Q: What does r²SCAN give for In<sub>2</sub>CuRh<sub>4</sub>Cr [P4/mmm, #123]?
A: The largest local spin moment inside an integration sphere is 2.92 μ_B.